HSE06 hybrid DFT predicts that substitutional Au on the Pb site (Au_Pb) (site 4 of 4) in Pb4Sn2SeTe5 in #156 (1 in 12) has a theoretical widest gap near the Fermi level of 0.627 eV and a theoretical gap between filled and empty levels of 0.000 eV.